Calculated properties

compound	symmetry	case	functional	volume in PBE+MBD [Å³ per atom]	lattice energy in PBE+MBD [kJ/mol]
N2S4O4	P1	scheme: MBD, parts: molecules	PBE+MBD	18.20	119.8